Compound, Symmetry, Case, Theory, Remark, Result
AuLaSb2, P4/nmm, -, BLYP, doubtful, D(E) averaged from about 0.2 eV below to about 0.2 eV above EF 0.362 states/eV per atom
Cu2W3, I4/mmm, -, rVV10, -, D(E) averaged from about 0.2 eV below to about 0.2 eV above EF 0.760 states/eV per atom
AlAs2B4N3, R3m, -, GFN1-xTB (tight binding), -, D(E) averaged from about 0.2 eV below to about 0.2 eV above EF 0.016 states/eV per atom; Voigt–Reuss–Hill shear modulus 71.12 GPa; VRH Young's modulus 189.2 GPa; elastic stiffness c11 268.6 GPa; elastic stiffness c12 173.9 GPa; elastic stiffness c13 84.58 GPa
GaLa2Te, R-3m, -, AM05, -, D(E) averaged from about 0.2 eV below to about 0.2 eV above EF 0.664 states/eV per atom; mean carrier speed at the Fermi energy 3.467 10⁵ m/s; ΔE relative to Cmcm 76.56 meV atom⁻¹
CoLa2MnSi6, Amm2, -, DFT-PBEsol, -, D(E) averaged from about 0.2 eV below to about 0.2 eV above EF 0.431 states/eV per atom
Hf4PtPd, P4/mmm, -, LAK, -, D(E) averaged from about 0.2 eV below to about 0.2 eV above EF 0.586 states/eV per atom
Al2Ga3N4Sb, Cm, -, MS1, -, D(E) averaged from about 0.2 eV below to about 0.2 eV above EF 0.147 states/eV per atom
Pd6Se, R-3m, "ε_[1-100] = -2%, uniaxial", DFT (r2SCAN), "doubtful: the average over energy may be far from the value at the Fermi level itself, and can even change the other way", D(E) averaged from about 0.2 eV below to about 0.2 eV above EF 0.808 states/eV per atom